First-principles data

Q: What does r²SCAN+U give for Cr1 Lu1 O4 in #98?
A: The electrons per atom (filled shells, O 2p) is 4.8 and the band centre from the valence band top (filled shells, O 2p) is -4.13 eV.

Q: What does r²SCAN+rVV10 give for Ag1 Br2 Cl4 Tl5 in #38?
A: The electrons per atom (filled shells, Tl 6s) is 1.9, the band centre from the valence band top (filled shells, Tl 6s) is -4.00 eV, the electrons per atom (filled shells, Tl 6p) is 0.8, the electrons per atom (filled shells, Ag 4d) is 9.9, the band centre from the valence band top (filled shells, Ag 4d) is -2.20 eV and the electrons per atom (filled shells, Br 4p) is 5.4.

Q: What does DFT-r2SCAN give for F1 O7 Ru1 Ta2 in #65?
A: The electrons per atom (filled shells, Ru 4d) is 5.5, the band centre from the valence band top (filled shells, Ru 4d) is -4.51 eV, the electrons per atom (filled shells, Ta 5d) is 2.2, the band centre from the valence band top (filled shells, Ta 5d) is -4.70 eV, the electrons per atom (filled shells, O 2p) is 4.8 and the band centre from the valence band top (filled shells, O 2p) is -3.33 eV.

Q: What does DFT-r2SCAN give for Al3 C3 Gd1 in #194?
A: The electrons per atom (filled shells, Gd 5d) is 2.0, the electrons per atom (filled shells, Gd 4f) is 7.1, the band centre from the Fermi level (filled shells, Gd 4f) is -4.22 eV, the electrons per atom (filled shells, Al 3p) is 1.5, the electrons per atom (filled shells, C 2p) is 3.7 and the band centre from the Fermi level (filled shells, C 2p) is -2.87 eV.

Task: estimate the DFT-r2SCAN result for Al1 Fe5 Ga2 in #139.
Answer: electrons per atom (filled shells, Al 3p) 2.6 and band centre from the Fermi level (filled shells, Al 3p) -4.03 eV

Q: What does DFT-r2SCAN give for ordered ScMg0.8Zn0.2 in #123?
A: The electrons per atom (filled shells, Sc 3d) is 2.1, the band centre from the Fermi level (filled shells, Sc 3d) is -1.00 eV, the electrons per atom (filled shells, Zn 3d) is 9.9 and the band centre from the Fermi level (filled shells, Zn 3d) is -7.14 eV.

Task: estimate the DFT-r2SCAN result for Ga3 Ir4 Y2 Zr1 in #115.
Answer: electrons per atom (filled shells, Y 4d) 1.8, band centre from the Fermi level (filled shells, Y 4d) -2.74 eV, electrons per atom (filled shells, Zr 4d) 2.9, band centre from the Fermi level (filled shells, Zr 4d) -2.78 eV, electrons per atom (filled shells, Ir 5d) 8.1 and band centre from the Fermi level (filled shells, Ir 5d) -2.70 eV

Task: estimate the DFT-r2SCAN result for Ag3 Au12 Sb1 in #123.
Answer: electrons per atom (filled shells, Sb 5p) 3.5 and band centre from the Fermi level (filled shells, Sb 5p) -4.15 eV

Task: estimate the DFT-r2SCAN result for Am4 N5 Y1 in #87.
Answer: electrons per atom (filled shells, Y 4d) 1.4, band centre from the Fermi level (filled shells, Y 4d) -2.58 eV, electrons per atom (filled shells, Am 6d) 1.5, band centre from the Fermi level (filled shells, Am 6d) -2.71 eV, electrons per atom (filled shells, Am 5f) 6.3 and band centre from the Fermi level (filled shells, Am 5f) -0.75 eV

Task: estimate the DFT-r2SCAN result for As4 Hf1 Ni1 Pd3 Ti2 in #6.
Answer: electrons per atom (filled shells, Pd 4d) 9.2, band centre from the Fermi level (filled shells, Pd 4d) -3.94 eV, electrons per atom (filled shells, As 4s) 1.6, band centre from the Fermi level (filled shells, As 4s) -12.19 eV, electrons per atom (filled shells, As 4p) 3.8 and band centre from the Fermi level (filled shells, As 4p) -4.30 eV

Q: What does DFT-r2SCAN give for Al4 Ba1 Ge2 Pt1 in #166?
A: The electrons per atom (filled shells, Ba 5p) is 5.9, the band centre from the Fermi level (filled shells, Ba 5p) is -13.62 eV, the electrons per atom (filled shells, Pt 5d) is 9.1, the band centre from the Fermi level (filled shells, Pt 5d) is -4.39 eV, the electrons per atom (filled shells, Al 3p) is 2.0 and the band centre from the Fermi level (filled shells, Al 3p) is -3.86 eV.

Task: estimate the DFT-r2SCAN result for Ga6 La2 Sn1 in #164.
Answer: electrons per atom (filled shells, La 5d) 2.2, band centre from the Fermi level (filled shells, La 5d) -2.59 eV, electrons per atom (filled shells, La 4f) 0.2, band centre from the Fermi level (filled shells, La 4f) -1.56 eV, electrons per atom (filled shells, Ga 4s) 1.1 and band centre from the Fermi level (filled shells, Ga 4s) -6.33 eV

Task: estimate the DFT-r2SCAN result for Au6 Hf2 Ru1 in #12.
Answer: electrons per atom (filled shells, Hf 5d) 3.0, band centre from the Fermi level (filled shells, Hf 5d) -3.43 eV, electrons per atom (filled shells, Ru 4d) 7.6, band centre from the Fermi level (filled shells, Ru 4d) -2.29 eV, electrons per atom (filled shells, Au 5d) 9.6 and band centre from the Fermi level (filled shells, Au 5d) -5.06 eV

Task: estimate the DFT-r2SCAN result for As4 Ca2 Y1 Zr1 in #10.
Answer: electrons per atom (filled shells, Y 4d) 2.0, electrons per atom (filled shells, Zr 4d) 2.7, electrons per atom (filled shells, As 4s) 1.7, band centre from the Fermi level (filled shells, As 4s) -9.77 eV, electrons per atom (filled shells, As 4p) 4.2 and band centre from the Fermi level (filled shells, As 4p) -1.63 eV

Task: estimate the r²SCAN+rVV10 result for Br10 La6 Pt1 in #2.
Answer: electrons per atom (filled shells, Br 4p) 5.3 and band centre from the valence band top (filled shells, Br 4p) -5.19 eV

Task: estimate the r²SCAN+rVV10 result for BiIn2Te4 in P4/nnc.
Answer: electrons per atom (filled shells, In 5p) 1.7, electrons per atom (filled shells, Te 5s) 1.8, band centre from the valence band top (filled shells, Te 5s) -10.62 eV, electrons per atom (filled shells, Te 5p) 4.3 and band centre from the valence band top (filled shells, Te 5p) -2.10 eV